Computed values

Within DFT (r2SCAN), F6MoSr in P312 (+1.6% isotropic strain within the (11-20) plane) (remark: doubtful: the cells may differ in a second way, such as a distortion that only some of them made, so their differences needn't come from the stated change) is found to have a frequency of the lowest Γ-point optical mode (negative values denote imaginary frequencies) of 41.92 cm^-1.